Simulation summary

CuZnF$_6$ [P$\bar{3}$1c, No. 163] by r2SCAN → nearest neighbours (Cu–F) 1.84 Å, nearest neighbours (Zn–F) 1.96 Å
Mn$_2$ZrTaO$_8$ [Cmmm, No. 65] by r2SCAN+U → shear modulus 95.5 GPa, Young's modulus 247 GPa, Poisson ratio 0.29, density 6.35 g/cm³, hydrostatic bulk modulus 194 GPa, universal anisotropy index 1.8